monoclinic Mg2Sn2Bi [P2_1/m]
functional: r²SCAN+rVV10
unscreened free-carrier plasma energy ħω_p: 7.18 eV
smallest principal Drude plasma energy ħω_p: 5.52 eV
lowest-energy plasmon: 13.06 eV
localised surface plasmon Q factor (−ε1/ε2) for 633 nm light: 2.6
solar energy absorption of an opaque layer: 17 %
visible light transmittance of a 10 nm film: 35 %

2H-SnS2 [P-3m1], 2D form, 2L
functional: rev-vdW-DF2
cleaving energy: 0.29 J m-2

monoclinic MgZn3Hg2O6 [Pm]
functional: PBEsol
volume: 11.9 Å³/atom

hexagonal Hf4Al3 [P6/mmm]
functional: r²SCAN
Hf 5d PDOS at EF (states/eV/Hf atom): 0.44
Al 3p PDOS at EF (states/eV/Al atom): 0.096

triclinic C16H11NO3 [P-1]
functional: r²SCAN+rVV10
average Bader charge of C: 0.20 e
average Bader charge of H: 0.16 e
average Bader charge of O: -1.21 e
average Bader charge of N: -1.34 e

K2MnF6 [P63mc]
functional: r²SCAN+U
maximum phonon wavenumber: 682 1/cm
first moment of the normalized phonon density of states: 271 1/cm
Debye temperature from the mean phonon frequency: 521 K
widest phononic band gap: 157 1/cm
energy of zero-point lattice vibrations: 50.5 meV per atom
isochoric specific heat capacity (298 K): 0.761 J g⁻¹ K⁻¹

monoclinic Gd3ONS2 [C2/m]
functional: HSE06
calculated minimum vertical gap between the valence and conduction bands: 3.10 eV

monoclinic K2TeS3 [P2_1/c]
functional: r²SCAN+rVV10
rms displacement u_rms of K along [100] at T = 298 K: 0.165 angstrom
rms displacement u_rms of K along [010] at T = 298 K: 0.174 angstrom
√⟨u_c²⟩ of K at 298 K: 0.161 angstrom
rms displacement u_rms of Te along [100] at T = 298 K: 0.153 angstrom
rms displacement u_rms of Te along [010] at T = 298 K: 0.152 angstrom
√⟨u_c²⟩ of Te at 298 K: 0.148 angstrom

monoclinic Y4AuAsTe2 [P2/m]
functional: r²SCAN+rVV10
elastic constant C11: 109 GPa
elastic constant C12: 38.4 GPa
elastic constant C13: 57.2 GPa
elastic constant C22: 120 GPa
elastic constant C23: 54.4 GPa
elastic constant C33: 95.7 GPa

tetragonal TiNb2Sn [P4/mmm]
functional: r²SCAN
real permittivity ε′ at 633 nm: 1.9
imaginary part of the dielectric function at 633 nm: 26

orthorhombic CsBF4 [Pnma]
functional: r²SCAN
elastic constant C44: 3.9 GPa
elastic constant C55: 6.8 GPa
elastic constant C66: 9.2 GPa

cubic BAs [F-43m], carriers: holes
functional: PBEsol, with the gap widened to HSE06's
ion-clamped dielectric constant (Eg increased to the HSE06 value): 8.7
static dielectric constant with the band gap corrected to the HSE06 value: 8.9